Simulation summary

## TiCrCuS₄ (#8)
r²SCAN with spin–orbit coupling results
magnetocrystalline anisotropy constant: 0.032 MJ/m³
anisotropy energy E_ani: 0.024 meV per magnetic atom

## MnGa2MoO8 (Cmmm)
r²SCAN with spin–orbit coupling results
magnetocrystalline anisotropy constant: 0.066 MJ/m³
anisotropy energy E_ani: 0.050 meV per magnetic atom

## RuRhCaO₆ (#163)
r²SCAN with spin–orbit coupling results
magnetocrystalline anisotropy constant: -1.60 MJ/m³
anisotropy energy E_ani: -0.57 meV per magnetic atom

## ZnFeZr₆ (#139)
r²SCAN with spin–orbit coupling results
magnetocrystalline anisotropy constant: 0.062 MJ/m³
anisotropy energy E_ani: 0.063 meV per magnetic atom

## RuCsCl₆ (#166)
r²SCAN with spin–orbit coupling results
magnetocrystalline anisotropy constant: 0.15 MJ/m³
anisotropy energy E_ani: 0.21 meV per magnetic atom

## MnSrTlCl₅ (#15)
r²SCAN with spin–orbit coupling results
magnetocrystalline anisotropy constant: 0.025 MJ/m³
anisotropy energy E_ani: 0.038 meV per magnetic atom

## Pd₂Ni₃Fe₂ (#12)
r²SCAN with spin–orbit coupling results
magnetocrystalline anisotropy constant: 0.10 MJ/m³
anisotropy energy E_ani: 0.011 meV per magnetic atom
magnetocrystalline anisotropy field μ₀H_A: 0.21 T
hardness parameter κ: 0.29
upper limit of the energy product: 168 kJ/m³
spin magnetisation: 1.22 T

## VMnMg₂O₆ (#1)
r²SCAN with spin–orbit coupling results
magnetocrystalline anisotropy constant: 0.86 MJ/m³
anisotropy energy E_ani: 0.53 meV per magnetic atom
magnetocrystalline anisotropy field μ₀H_A: 4.6 T
hardness parameter κ: 2.22
upper limit of the energy product: 44 kJ/m³
spin magnetisation: 0.47 T

## Al₂Fe (#63)
r²SCAN with spin–orbit coupling results
magnetocrystalline anisotropy constant: 0.20 MJ/m³
anisotropy energy E_ani: 0.050 meV per magnetic atom
hardness parameter κ: 1.06
upper limit of the energy product: 45 kJ/m³
spin magnetisation: 0.48 T

## MnBaLiO₃ (#63)
r²SCAN with spin–orbit coupling results
magnetocrystalline anisotropy constant: 1.06 MJ/m³
anisotropy energy E_ani: 0.51 meV per magnetic atom

## IrCo₄ (#74)
r²SCAN with spin–orbit coupling results
magnetocrystalline anisotropy constant: 5.69 MJ/m³
anisotropy energy E_ani: 0.52 meV per magnetic atom
magnetocrystalline anisotropy field μ₀H_A: 8.5 T
hardness parameter κ: 1.60
upper limit of the energy product: 559 kJ/m³
spin magnetisation: 1.68 T

## Ga₂Rh₄MnMg (#123)
r²SCAN with spin–orbit coupling results
magnetocrystalline anisotropy constant: 0.35 MJ/m³
anisotropy energy E_ani: 0.24 meV per magnetic atom

## Pt₂PdNi₆ (#136)
r²SCAN with spin–orbit coupling results
magnetocrystalline anisotropy constant: -1.58 MJ/m³
anisotropy energy E_ani: -0.18 meV per magnetic atom
spin magnetisation: 0.62 T

## Rh₉FeTi₂ (#123)
r²SCAN with spin–orbit coupling results
magnetocrystalline anisotropy constant: -0.34 MJ/m³
anisotropy energy E_ani: -0.36 meV per magnetic atom
spin magnetisation: 0.23 T

## Mn₃MoTi₂ (#123)
r²SCAN with spin–orbit coupling results
magnetocrystalline anisotropy constant: -0.13 MJ/m³
anisotropy energy E_ani: -0.062 meV per magnetic atom
spin magnetisation: 0.12 T

## Fe₆V₇ (#166)
r²SCAN with spin–orbit coupling results
magnetocrystalline anisotropy constant: 0.87 MJ/m³
anisotropy energy E_ani: 0.080 meV per magnetic atom
hardness parameter κ: 1.63
upper limit of the energy product: 83 kJ/m³
spin magnetisation: 0.64 T